CeTiO4 in P2/c, no. 13 was studied in r2SCAN, where its cell volume V (Z = 2) equals 144.2 Å³.

Ba2OI2 in Cmmm, no. 65 was studied in PBE, where its unit cell volume equals 365.2 Å³ and its number of atoms in the cell equals 10.

Within PET-OMat-S (machine-learned potential), SrNi2Ge in Pmmn, no. 59 is found to have a cell volume of 154.7 Å³ and a number of atoms in the cell of 8.

Within r2SCAN, NaCl in F-43m is found to have a unit cell volume (8 atoms) of 235.4 Å³.

Sn2HfTiO6 in P4/mmm, no. 123 was studied in PBEsol, where its cell volume V equals 128.5 Å³ and its number of atoms in the cell equals 10.

LiFeAl2O6 in C2/m was studied in r2SCAN (remark: not the ground state), where its volume of the unit cell (Z = 2) equals 200.4 Å³.

Within PBE, BaCdOS in R3m, no. 160 is found to have a volume of the conventional unit cell (hexagonal axes) of 271.0 Å³ and a number of atoms in the cell of 12.

Within PET-OMAD-S (machine-learned potential), ScSn in Cmcm is found to have a volume of the conventional unit cell (8 atoms) of 183.5 Å³ and a volume per atom of 22.93 Å³.

Within HSE12s+SOC, BaPtSnGe2 in Fmm2, no. 42 is found to have a conventional cell volume (Z = 4) of 464.4 Å³.

Cs5AuO2S in P4/mmm, no. 123 was studied in r2SCAN, where its cell volume V (9 atoms) equals 333.0 Å³.

Within GAM, Cd2Be4Se3Te3 in P3m1, no. 156 is found to have a conventional cell volume of 302.7 Å³, a number of formula units Z of 1 and a volume per atom of 25.23 Å³.

Within r2SCAN+D4, Ga3Al2P4As in R3m, no. 160 is found to have a unit cell volume (hexagonal axes) of 618.4 Å³, a number of formula units Z of 3 and a volume per atom of 20.61 Å³.

KH2OCl3 in Pc, no. 7 was studied in PBEsol, where its unit-cell volume (Z = 2) equals 290.8 Å³.

Within PBEsol, LaAlO3 in Imma is found to have a unit-cell volume of 215.8 Å³, a number of formula units Z of 4 and a volume per atom of 10.79 Å³.

Within HSEsol, HfRuCoSi in F-43m, no. 216 is found to have a unit-cell volume (16 atoms) of 219.2 Å³ and a volume per atom of 13.70 Å³.

MgHg2Zn2S5 in R3m, no. 160 was studied in vdW-DF, where its cell volume (hexagonal axes) equals 744.2 Å³ and its number of atoms in the cell equals 30.

Within SevenNet-l3i5 (machine-learned potential), CdS in P3m1, no. 156 is found to have a unit cell volume (Z = 10) of 524.2 Å³ and a volume per atom of 26.21 Å³.

Hf4TiV in Amm2 was studied in PBEsol, where its unit cell volume equals 233.0 Å³ and its number of atoms in the cell equals 12.

Within PBE, Si15C in Amm2, no. 38 is found to have a unit cell volume of 606.5 Å³, a number of atoms in the cell of 32 and a volume per atom of 18.95 Å³.

TlBiO2 in C2/c was studied in r2SCAN+rVV10, where its unit-cell volume equals 326.7 Å³ and its number of formula units Z equals 4.

Pb2CGe in R3m, no. 160 was studied in PBEsol, where its unit cell volume (hexagonal axes, 24 atoms) equals 592.1 Å³.

Within PET-OMat-S (machine-learned potential), Ru in Im-3m is found to have a conventional cell volume (2 atoms) of 28.60 Å³ and a volume per atom of 14.30 Å³.

NbAgAu in P63/mmc was studied in rVV10, where its unit-cell volume (Z = 2) equals 107.8 Å³.

In3GaAs4 in Amm2, no. 38 was studied in r2SCAN, where its conventional cell volume (16 atoms) equals 456.0 Å³.

Within r2SCAN, BaCdZn in Imm2, no. 44 is found to have a volume of the unit cell of 345.8 Å³, a number of formula units Z of 4 and a volume per atom of 28.82 Å³.

filled skutterudite NaFe4Sb12 was studied in r2SCAN, where its conventional cell volume equals 783.7 Å³ and its number of atoms in the cell equals 34.

Within r2SCAN, Ni14RuZn5N4 in P4/m, no. 83 is found to have a unit-cell volume of 254.6 Å³ and a number of formula units Z of 1.

Within PET-OMAD-S (machine-learned potential), Pt2Sn3 in P6_3/mmc, no. 194 is found to have a volume of the conventional unit cell of 213.0 Å³ and a number of atoms in the cell of 10.

Within optB86b-vdW, TeSeI2 in R3m, no. 160 is found to have a conventional cell volume (hexagonal axes) of 398.6 Å³, a number of formula units Z of 3 and a volume per atom of 33.22 Å³.

Within PET-OMat-S (machine-learned potential), CsHgScCl6 in P312 is found to have a unit cell volume (Z = 1) of 316.4 Å³.

AlGa in R-3m, no. 166 was studied in r2SCAN, where its volume of the conventional unit cell (hexagonal axes) equals 99.37 Å³ and its number of formula units Z equals 3.

BaSr3Sb4O14 in Amm2, no. 38 was studied in PBEsol, where its unit cell volume equals 632.4 Å³ and its number of atoms in the cell equals 44.